We ran r²SCAN on La2Rh3Ir3B4 in P2/m and found that its plasma energy is 4.36 eV, its root mean square (RMS) electron velocity on the Fermi surface is 5.04 ×10⁵ m/s, its λ × ρ_0 is 13.7 ×10⁻¹⁶ Ω m², its plasma frequency along the direction where it is lowest is 3.10 eV, its ω_p,max is 6.12 eV and its resistivity × MFP along the best axis is 7.16 ×10⁻¹⁶ Ω m². When Y4PdIn3 in P4/mmm is calculated with r²SCAN, the interband contribution to ε_2 at 3 eV is 11 and the interband contribution to ε_2 at 5 eV is 8.0. We ran r²SCAN on SrLa2Si6 in P6/mmm and found that its Re(ε) at 633 nm is -10 and its absorptive part ε_2 of the complex permittivity for 633 nm light is 10. When AgPtScO4 in Imma is calculated with r2SCAN shifted to the HSE06 gap, the calculated energy difference ΔE (absorption onset minus band gap) is 0.30 eV, the direct absorption onset at α = 10 μm⁻¹ is 3.22 eV, the 589 nm absorption coefficient due to k-conserving transitions is 0.00 per μm and the ideal solar cell efficiency η (thickness L = 0.5 μm, direct absorption) is 8.9 %.